| crystal | space group | functional | conventional cell volume (hexagonal axes, Z = 6) [Å³] |
|---|---|---|---|
| Ni3Rh3Ga | #148 | r2SCAN meta-GGA | 526.3 |